{"compound": "Li3Nb2S11", "space_group": "C2/c", "method": "PBEsol", "transverse sound velocity v_t of the polycrystalline aggregate [km s⁻¹]": 1.535, "elastic Debye temperature θ_D [K]": 180.9}